DFT results

crystal  symmetry  method  unit-cell volume (Z = 4) [Å³]  volume per atom [Å³]
β-indium monoselenide  P6₃/mmc, hexagonal  PBE+D3(BJ)  236.3  29.54